Simulation summary

* Ti4Mn4Si7 (I4/mmm): DFT (r2SCAN) net magnetic moment 0.00 μB per formula unit
* UFeGa5 (P4/mmm): PBEsol+SOC (remark: other calculations of this phase find no net moment) net magnetic moment 0.70 μB per formula unit
* Dy2Ni3Si5 (Ibam): DFT (r2SCAN) (remark: 4f moments left out) net magnetic moment 0.00 μB per formula unit
* Ni5Ag4 (I4/mmm): DFT-PBEsol (remark: another spin order may be lower) net magnetic moment 1.86 μB per formula unit
* Be4As2S (P3m1): r²SCAN+rVV10 net magnetic moment 0.00 μB per formula unit
* PbCu2TeS2 (Cmc21): DFT-PBEsol net magnetic moment 0.00 μB per formula unit
* Co2CuGe (I4/mmm): DFT (r2SCAN) net magnetic moment 0.00 μB per formula unit
* TlIn2I3 (P-3m1): r²SCAN+rVV10 net magnetic moment 0.00 μB per formula unit
* Rb2MoF4Br2 (I4/mmm): BEEF-vdW net magnetic moment 2.00 μB per formula unit
* BaSrCo4O8 (P-3): DFT (r2SCAN) net magnetic moment 0.00 μB per formula unit
* Ga3TiO6 (R-3m): r²SCAN+U (remark: the magnetic order is undecided) net magnetic moment 0.28 μB per formula unit
* CrCu4 (I4/m): DFT-PBEsol (remark: another spin order may be lower) net magnetic moment 3.14 μB per formula unit
* Mg9V2O12 (C2/m): r²SCAN+U (remark: the magnetic order is undecided) net magnetic moment 4.00 μB per formula unit
* chalcopyrite AgAlS2 (I-42d): DFT (r2SCAN) net magnetic moment 0.00 μB per formula unit
* Pd7Au4Hg (P-1): DFT (r2SCAN) net magnetic moment 0.00 μB per formula unit
* Cu2ZnSiTe2S2 (Fmm2): hybrid DFT (HSE06) net magnetic moment 0.00 μB per formula unit
* Al3BO6 (Pnma): DFT (r2SCAN) net magnetic moment 0.00 μB per formula unit
* Ca8HfTi7O24 (I4/m): hybrid DFT (HSE06) net magnetic moment 0.00 μB per formula unit
* Ge2SiN4 (Imma): DFT (r2SCAN) net magnetic moment 0.00 μB per formula unit
* CoPt2Cu (I-4m2): DFT-PBEsol (remark: another spin order may be lower) net magnetic moment 2.33 μB per formula unit
* LiAlC (F-43m): PBE0 net magnetic moment 0.00 μB per formula unit
* Ga4As4H4ICl3 (Pm): r²SCAN+rVV10 net magnetic moment 0.00 μB per formula unit
* MnFePt2Ni4 (P-4m2): N12 (remark: another spin order may be lower) net magnetic moment 8.64 μB per formula unit
* Ta4Ni2C (Fd-3m): DFT (r2SCAN) net magnetic moment 0.00 μB per formula unit